Nb₃Pt₂ in P6₃/mmc, in the Mo₃Pt₂ lattice by rMS-RPBEl → density of states within about 0.2 eV of the Fermi energy 0.763 states/eV per atom
Mo₃STe₅ in P3m1 by vdW-DF3-opt2 → density of states within about 0.2 eV of the Fermi energy 0.411 states/eV per atom
MnFe₂CoPt₂ (110) in P4mm, 3.7-Å-thick slab by rMS-RPBEl → density of states within about 0.2 eV of the Fermi energy 0.804 states/eV per atom, spin polarization near the Fermi level -53.01 %, largest atomic spin magnetic moment 3.806 μ_B
CdScSe2 in P4/mmm by DFT-LDA → density of states within about 0.2 eV of the Fermi energy 0.476 states/eV per atom, Fermi velocity averaged over the Fermi surface 5.681 10⁵ m/s
Mg4AlSe5 in I4/mmm by BLYP → density of states within about 0.2 eV of the Fermi energy 0.084 states/eV per atom
In₃Al₂N₄As in R3m, -3% (101̄0) biaxial strain, out-of-plane dimension fixed by HSE06 hybrid DFT → density of states within about 0.2 eV of the Fermi energy 0.045 states/eV per atom, strain energy per atom 28.79 meV per atom, mean in-plane stress σ_∥ (positive = tensile) -10.54 GPa
RuCoPbO₆ in P312, at a pressure of 6 GPa by v2-sregTM → density of states within about 0.2 eV of the Fermi energy 0.450 states/eV per atom, spin polarization near the Fermi level 25.84 %, largest atomic spin magnetic moment 1.617 μ_B
Zr₃Ti₃Ge₂As in P6̄2m, +2% (0001) biaxial strain, out-of-plane dimension fixed by HISS → density of states within about 0.2 eV of the Fermi energy 0.245 states/eV per atom, strain energy per atom 16.05 meV per atom, mean in-plane stress σ_∥ (positive = tensile) 6.869 GPa
YScTi₄Co₂ in Pm by DFT (PBEsol) → density of states within about 0.2 eV of the Fermi energy 1.277 states/eV per atom
Ti₂CrRuN₄ in P3m1, in the Mo₂CrRuN₄ lattice by DFT (PBEsol) → density of states within about 0.2 eV of the Fermi energy 0.675 states/eV per atom
TiTaSb in I4/mmm, shear strain of +5.4% between the [001] and [110] directions by DFT (PBEsol) → density of states within about 0.2 eV of the Fermi energy 0.620 states/eV per atom, strain energy per atom 5.455 meV per atom, shear stress σ_s 1.744 GPa
NbTiN in P4/nmm by DFT (PBEsol) → density of states within about 0.2 eV of the Fermi energy 0.403 states/eV per atom, Hill-averaged shear modulus G_H 96.76 GPa, VRH Young's modulus 252.2 GPa, elastic constant C11 385.8 GPa, elastic constant C12 188.0 GPa, elastic constant C13 139.9 GPa